Crystal; Space group; Case; Theory; Remark; Result
Sm₃Si₆N₁₁; P4bm; -; r²SCAN; signs depend on the cell's orientation; "e15 component of the piezoelectric stress tensor -0.62 C m⁻²; e31 component of the piezoelectric stress tensor -0.42 C m⁻²; e33 component of the piezoelectric stress tensor -1.49 C m⁻²"
tin silicon indium oxide glass (Si/(Sn+Si+In) = 0.27, In/(Sn+Si+In) = 0.12); -; -; r2SCAN with HSE06's shift; a learned potential made the glass; index of refraction at 633 nm 1.910
Cs6HBr2Cl3; C2/m; -; r2SCAN+rVV10; -; calculated minimum direct energy gap 3.63 eV
ZrNbO₃N; P2₁/c; -; HSE; -; "ε_inf 6.52; frequency of the softest optical mode at the Brillouin-zone center 97 cm⁻¹; highest zone-centre vibrational frequency including the LO shift 850 cm⁻¹"
La₂GeO₄(CO₃); P1̄; -; r²SCAN; -; "position of the strongest Raman peak 304 cm⁻¹; percent area of the most intense Raman band 8; differential Raman cross section per unit volume of the strongest line 40 ×10⁻⁹ per cm per sr; total Raman efficiency S_tot 480 ×10⁻⁹ per cm per sr; mean ε∞ 3.57"
LiRuF₆; P312; (0001)-plane biaxial strain: +1.2%; r2SCAN-L; -; volume 12 Å3/atom
Li3TlPa4S12; Im-3; -; r²SCAN; -; calculated band gap Eg 2.0 eV
Cu₂CdF₈; I422; -; HSE; -; "calculated minimum direct energy gap 3.71 eV; calculated Eg^SOC 3.67 eV"